{"formula": "Zn2SnCdTe4", "sg": "C2/m", "case": "biaxially strained by +3% in the (010) plane", "xc": "r²SCAN", "min. optical phonon freq. at Γ (imag. as negative) [cm⁻¹]": -62.90}
{"formula": "Si3C2S2", "sg": "P-4m2", "xc": "r2SCAN+D4", "volume [Å³/atom]": 14.5}